## Mg6CuAg in I4/mmm
r2SCAN results
interband part of Im ε(ω) at a photon energy of 0.5 eV: 26
interband part of Im ε(ω) at a photon energy of 0.75 eV: 26
interband part of Im ε(ω) at a photon energy of 1 eV: 60
interband part of Im ε(ω) at a photon energy of 1.25 eV: 55
interband part of Im ε(ω) at a photon energy of 1.5 eV: 33
interband part of Im ε(ω) at a photon energy of 2 eV: 18

## YCr2C2 in Fddd
r2SCAN results
interband part of Im ε(ω) at a photon energy of 0.5 eV: 48
interband part of Im ε(ω) at a photon energy of 0.75 eV: 44
interband part of Im ε(ω) at a photon energy of 1 eV: 31
interband part of Im ε(ω) at a photon energy of 1.25 eV: 24
interband part of Im ε(ω) at a photon energy of 1.5 eV: 21
interband part of Im ε(ω) at a photon energy of 2 eV: 16